DFT results

1. GeBiSbTe4 in R3m, No. 160, neutral v_Te defect (next to 3 Ge and 3 Sb), cell size N_atoms = 28: DFT-LDA theoretical largest gap near EF 0.244 eV, theoretical ε(lowest unoccupied) − ε(highest occupied) 0.091 eV; vs expt.: undoped GeBiSbTe4 (trigonal, R-3m): band gap 0.2 eV